Q: What does HSEsol give for tetragonal NiAu₂ (space group I4/mmm, #139)?
A: The volume of the conventional unit cell (6 atoms) is 87.71 Å³ and the volume per atom is 14.62 Å³.

Q: What does PBEsol give for rhombohedral HoCsSe₂ (space group R3̄m, #166)?
A: The unit cell volume (hexagonal axes, Z = 3) is 374.4 Å³ and the volume per atom is 31.20 Å³.

Q: What does LDA give for hydrophilite (CaCl₂)?
A: The conventional cell volume is 152.5 Å³ and the number of formula units Z is 2.

Task: estimate the r2SCAN result for orthorhombic AcNiSn (space group Pnma, #62).
Answer: conventional cell volume 291.7 Å³ and number of atoms in the cell 12

Q: What does PBE give for orthorhombic RuOS (space group Cmmm, #65)?
A: The volume of the conventional unit cell (Z = 4) is 165.7 Å³ and the volume per atom is 13.81 Å³.

Q: What does LDA give for hexagonal B₂NSb (space group P6̄m2, #187)?
A: The volume of the unit cell (4 atoms) is 57.78 Å³.

Q: What does SevenNet-l3i5 (machine-learned potential) give for orthorhombic MgZnGeO₄ (space group Imma, #74)?
A: The volume of the unit cell (28 atoms) is 296.9 Å³.

Q: What does revPBE give for tetragonal AgNaHI (space group P4mm, #99)?
A: The volume of the unit cell (Z = 1) is 104.7 Å³ and the volume per atom is 26.17 Å³.

Q: What does PET-OMat-S (machine-learned potential) give for trigonal BaLaSi₂Ge₂ (space group P3̄m1, #164)?
A: The unit cell volume is 150.9 Å³ and the number of atoms in the cell is 6.

Q: What does r2SCAN give for hexagonal Nb₆AlSiC₄ (space group P6̄m2, #187)?
A: The cell volume is 158.6 Å³, the number of atoms in the cell is 12 and the volume per atom is 13.22 Å³.

Q: What does PET-OMat-S (machine-learned potential) give for alpha-B (space group R-3m)?
A: The unit-cell volume (hexagonal axes, 36 atoms) is 260.2 Å³ and the volume per atom is 7.228 Å³.

Task: estimate the r2SCAN result for Hg3SSeTe (space group P3m1).
Answer: unit cell volume 364.7 Å³ and number of atoms in the cell 12

Task: estimate the PBEsol result for orthorhombic MnNi₄Al₆ (space group Immm, #71).
Answer: volume of the conventional unit cell 277.6 Å³ and number of atoms in the cell 22

Task: estimate the PBE result for spinel NiCr₂O₄ (space group Fd3̄m, #227).
Answer: unit cell volume 578.5 Å³ and number of formula units Z 8

Q: What does r2SCAN give for trigonal Y₇Co₆Sn₂₃ (space group P3̄m1, #164)?
A: The volume of the conventional unit cell (36 atoms) is 800.3 Å³.

Task: estimate the SevenNet-0 (machine-learned potential) result for tetragonal Pb₂ZrTaO₆ (space group P4/mmm, #123).
Answer: unit cell volume (10 atoms) 143.2 Å³

Task: estimate the r2SCAN result for BaPaP2 (space group Fd-3m).
Answer: cell volume (Z = 16) 1784 Å³

Q: What does SevenNet-l3i5 (machine-learned potential) give for orthorhombic Nb₂Ru₃Al (space group Cmmm, #65) (remark: doubtful: it relaxed to a cell whose proportions differ from the given one's by over 8%)?
A: The unit-cell volume (Z = 2) is 183.7 Å³ and the volume per atom is 15.31 Å³.

Task: estimate the PBEsol result for rhombohedral ordered HgSe₀.₅Te₀.₅ (space group R3m, #160).
Answer: volume of the unit cell (hexagonal axes, 12 atoms) 391.4 Å³

Task: estimate the MACE-MPA-0 (machine-learned potential) result for orthorhombic Bi₂PbSnO₆ (space group Pmm2, #25).
Answer: conventional cell volume (10 atoms) 176.5 Å³

Q: What does rev-vdW-DF2 give for monoclinic Hf₂S₂SeTe (space group Cm, #8)?
A: The unit cell volume is 597.1 Å³, the number of formula units Z is 4 and the volume per atom is 24.88 Å³.

Q: What does r2SCAN give for tetragonal V₄Pt₅Au (space group P4/mmm, #123)?
A: The cell volume V is 145.0 Å³ and the number of formula units Z is 1.

Task: estimate the SevenNet-l3i5+D3(BJ) (machine-learned potential) result for orthorhombic CsSrCl₃ (space group Cmcm, #63).
Answer: volume of the conventional unit cell (Z = 4) 678.5 Å³ and volume per atom 33.92 Å³

Task: estimate the PBEsol result for hexagonal Ru₂Co (space group P6₃/mmc, #194).
Answer: cell volume V (Z = 2) 74.40 Å³

Task: estimate the r2SCAN+rVV10 result for ZnAuF3 (space group Pca21).
Answer: volume of the conventional unit cell (Z = 4) 260.6 Å³

Task: estimate the PBEsol result for trigonal CoAg₃Cu₂Sn₆ (space group P3̄m1, #164).
Answer: cell volume (12 atoms) 238.9 Å³ and volume per atom 19.91 Å³

Task: estimate the MACE-MPA-0 (machine-learned potential) result for orthorhombic BiNbO₄ (space group Cmmm, #65).
Answer: unit cell volume (12 atoms) 176.4 Å³

Task: estimate the r2SCAN result for orthorhombic TiVP (space group Pnma, #62).
Answer: conventional cell volume 161.4 Å³ and number of formula units Z 4

Task: estimate the PBE result for AgFeGa4Se8 (space group C2).
Answer: cell volume (Z = 2) 706.1 Å³

Q: What does PBEsol+D3 give for tetragonal LaAgGe₂Al (space group I4̄m2, #119)?
A: The unit cell volume is 198.1 Å³ and the number of formula units Z is 2.

Task: estimate the r2SCAN result for Sr2Sn2SeS3 (space group I4/mmm).
Answer: unit-cell volume (16 atoms) 430.2 Å³

Task: estimate the r2SCAN+D3(BJ) result for monoclinic ScBi₃Se₄Te₂ (space group Cm, #8).
Answer: cell volume 600.1 Å³ and number of atoms in the cell 20